First-principles data

| crystal | symmetry | method | result |
|---|---|---|---|
| Co4GeSi3 | R3 | MACE-MPA-0 (machine-learned potential) | conventional cell volume (hexagonal axes) 267.2 Å³; number of formula units Z 3 |
| Ba8Pd4Te3S | C2/m, No. 12 | DFT (PBEsol) | conventional cell volume 1171 Å³; number of formula units Z 2; volume per atom 36.61 Å³ |
| Mn3Pd | Pm-3n, No. 223 | r2SCAN meta-GGA | conventional cell volume (Z = 2) 118.0 Å³ |
| Ti2Hf5C7 | R3m | HSE06 hybrid DFT | conventional cell volume (hexagonal axes, 42 atoms) 628.1 Å³ |